First-principles data

Crystal & Space group & Functional & Result \\
\hline
trigonal WMo$_{2}$Se$_{4}$Te$_{2}$ & P3m1, No. 156 & SevenNet-0+D3(BJ) (machine-learned potential) & volume of the conventional unit cell 196.4 Å³; number of atoms in the cell 9 \\
orthorhombic CoPtGa$_{2}$O$_{6}$ & I2$_{1}$2$_{1}$2$_{1}$, No. 24 & r²SCAN+U & volume of the conventional unit cell (Z = 8) 876.0 Å³; volume per atom 10.95 Å³ \\
L12 NiPt$_{3}$ & Pm-3m, No. 221 & DFT (r2SCAN) & volume of the conventional unit cell 57.12 Å³; number of atoms in the cell 4 \\
ZrGeS3Te & P3m1 & r²SCAN+rVV10 & volume of the conventional unit cell (Z = 1) 139.0 Å³ \\
tetragonal Rh$_{2}$Ga$_{3}$ & I4/mmm, No. 139 & DFT (r2SCAN) & volume of the conventional unit cell 140.1 Å³; number of atoms in the cell 10 \\
orthorhombic V$_{5}$FeC$_{2}$ & Pmn2$_{1}$, No. 31 & r²SCAN+rVV10 & volume of the conventional unit cell (16 atoms) 167.0 Å³; volume per atom 10.44 Å³ \\
triclinic Sr$_{4}$Ca$_{4}$Mg$_{3}$Ag & P1, No. 1 & PET-OMat-S (machine-learned potential) & volume of the conventional unit cell 473.4 Å³; number of formula units Z 1; volume per atom 39.45 Å³ \\
hexagonal Sc$_{2}$AlN & P6$_{3}$/mmc, No. 194 & MACE-MPA-0 (machine-learned potential) & volume of the conventional unit cell (8 atoms) 127.1 Å³; volume per atom 15.88 Å³ \\
CaAgAs & P-62m & r²SCAN+rVV10 & volume of the conventional unit cell 190.3 Å³; number of formula units Z 3 \\
monoclinic CuCrO$_{2}$ & C2/m, No. 12 & DFT (PBEsol) & volume of the conventional unit cell 83.97 Å³; number of atoms in the cell 8 \\
monoclinic Sn$_{3}$CdO$_{4}$ & Cm, No. 8 & rev-vdW-DF2 & volume of the conventional unit cell (Z = 2) 264.3 Å³; volume per atom 16.52 Å³ \\
anhydrous cadmium sulfate & Cmcm & DFT (r2SCAN) & volume of the conventional unit cell 292.6 Å³; number of formula units Z 4; volume per atom 12.19 Å³ \\